HSE06 + spin-orbit coupling predicts that holes in KCdCO₃F [P6̄c2, no. 188] (remark: The holes are so heavy that they may hop rather than move in bands, which the calculation assumes) has a Seebeck coefficient α for a doping density of 1e+18/cm³ at 600 K of 857 μV/K, a Seebeck coefficient α for a doping density of 1e+19/cm³ at 600 K of 658 μV/K, a Seebeck coefficient α for a doping density of 1e+20/cm³ at 600 K of 460 μV/K and a Seebeck coefficient α for a doping density of 1e+21/cm³ at 600 K of 259 μV/K.

r2SCAN + spin-orbit coupling gives electrons in Ba2PdF6 [Cmce] (remark: The electrons are so heavy that they may hop rather than move in bands, which the calculation assumes) a Seebeck coefficient α for a doping density of 1e+18/cm³ at 600 K of -808 μV/K, a Seebeck coefficient α for a doping density of 1e+19/cm³ at 600 K of -610 μV/K, a Seebeck coefficient α for a doping density of 1e+20/cm³ at 600 K of -411 μV/K and a Seebeck coefficient α for a doping density of 1e+21/cm³ at 600 K of -206 μV/K.

r2SCAN + spin-orbit coupling gives holes in AgAuF4 [I4/mcm] (remark: The undoped crystal's own electrons and holes change the coefficient by 10 μV/K or more up to 10¹⁹ per cm³ at 900 K, and the second set's often at heavier doping and lower temperature too. Those values hang on the gap, and on giving electrons and holes the same relaxation time. r2SCAN usually makes a gap too narrow. HSE06 gives these bands a gap of 2.66 eV; The holes are so heavy that they may hop rather than move in bands, which the calculation assumes) a Seebeck coefficient α for a doping density of 1e+18/cm³ at 600 K of 826 μV/K, a Seebeck coefficient α for a doping density of 1e+19/cm³ at 600 K of 628 μV/K, a Seebeck coefficient α for a doping density of 1e+20/cm³ at 600 K of 430 μV/K and a Seebeck coefficient α for a doping density of 1e+21/cm³ at 600 K of 233 μV/K.

r2SCAN + spin-orbit coupling gives negative charge carriers (e⁻) in CdTlCl₃ [Pnma, no. 62] a Seebeck coefficient α for a doping density of 1e+18/cm³ at 600 K of -603 μV/K, a Seebeck coefficient α for a doping density of 1e+19/cm³ at 600 K of -404 μV/K, a Seebeck coefficient α for a doping density of 1e+20/cm³ at 600 K of -207 μV/K and a Seebeck coefficient α for a doping density of 1e+21/cm³ at 600 K of -53 μV/K.

r2SCAN + spin-orbit coupling predicts that holes in zinc-blende GaAs [F-43m] (remark: The undoped crystal's own electrons and holes change the coefficient by 10 μV/K or more up to 10¹⁸ per cm³ at 900 K, and the second set's often at heavier doping and lower temperature too. Those values hang on the gap, and on giving electrons and holes the same relaxation time. r2SCAN usually makes a gap too narrow. HSE06 gives these bands a gap of 1.26 eV) has a Seebeck coefficient α for a doping density of 1e+18/cm³ at 600 K of 548 μV/K, a Seebeck coefficient α for a doping density of 1e+19/cm³ at 600 K of 353 μV/K, a Seebeck coefficient α for a doping density of 1e+20/cm³ at 600 K of 180 μV/K and a Seebeck coefficient α for a doping density of 1e+21/cm³ at 600 K of 74 μV/K.

r2SCAN + spin-orbit coupling predicts that negative charge carriers (e⁻) in SnH₅C₂PO₃ [Cc, no. 9] has a Seebeck coefficient α for a doping density of 1e+18/cm³ at 600 K of -632 μV/K, a Seebeck coefficient α for a doping density of 1e+19/cm³ at 600 K of -434 μV/K, a Seebeck coefficient α for a doping density of 1e+20/cm³ at 600 K of -236 μV/K and a Seebeck coefficient α for a doping density of 1e+21/cm³ at 600 K of -57 μV/K.

r2SCAN + spin-orbit coupling gives holes in ScCuOSe [P4/nmm, no. 129] a Seebeck coefficient α for a doping density of 1e+18/cm³ at 600 K of 713 μV/K, a Seebeck coefficient α for a doping density of 1e+19/cm³ at 600 K of 515 μV/K, a Seebeck coefficient α for a doping density of 1e+20/cm³ at 600 K of 320 μV/K and a Seebeck coefficient α for a doping density of 1e+21/cm³ at 600 K of 139 μV/K.

HSE06 + spin-orbit coupling gives holes in CsPbF3 [R3c] a Seebeck coefficient α for a doping density of 1e+18/cm³ at 600 K of 530 μV/K, a Seebeck coefficient α for a doping density of 1e+19/cm³ at 600 K of 334 μV/K, a Seebeck coefficient α for a doping density of 1e+20/cm³ at 600 K of 152 μV/K and a Seebeck coefficient α for a doping density of 1e+21/cm³ at 600 K of 51 μV/K.

HSE06 + spin-orbit coupling gives negative charge carriers (e⁻) in Sn₇GeO₁₆ [Immm, no. 71] a Seebeck coefficient α for a doping density of 1e+18/cm³ at 600 K of -397 μV/K, a Seebeck coefficient α for a doping density of 1e+19/cm³ at 600 K of -207 μV/K and a Seebeck coefficient α for a doping density of 1e+20/cm³ at 600 K of -66 μV/K.

HSE06 + spin-orbit coupling predicts that holes in AgPF₆ [Fm3̄m, no. 225] (remark: The holes are so heavy that they may hop rather than move in bands, which the calculation assumes) has a Seebeck coefficient α for a doping density of 1e+18/cm³ at 600 K of 863 μV/K, a Seebeck coefficient α for a doping density of 1e+19/cm³ at 600 K of 664 μV/K, a Seebeck coefficient α for a doping density of 1e+20/cm³ at 600 K of 466 μV/K and a Seebeck coefficient α for a doping density of 1e+21/cm³ at 600 K of 266 μV/K.

r2SCAN + spin-orbit coupling predicts that negative charge carriers (e⁻) in Ag₂SO₃ [P2₁/c, no. 14] has a Seebeck coefficient α for a doping density of 1e+18/cm³ at 600 K of -730 μV/K, a Seebeck coefficient α for a doping density of 1e+19/cm³ at 600 K of -532 μV/K, a Seebeck coefficient α for a doping density of 1e+20/cm³ at 600 K of -334 μV/K and a Seebeck coefficient α for a doping density of 1e+21/cm³ at 600 K of -138 μV/K.

r2SCAN + spin-orbit coupling gives holes in AlAgGeO₄ [I4̄, no. 82] a Seebeck coefficient α for a doping density of 1e+18/cm³ at 600 K of 830 μV/K, a Seebeck coefficient α for a doping density of 1e+19/cm³ at 600 K of 632 μV/K, a Seebeck coefficient α for a doping density of 1e+20/cm³ at 600 K of 434 μV/K and a Seebeck coefficient α for a doping density of 1e+21/cm³ at 600 K of 234 μV/K.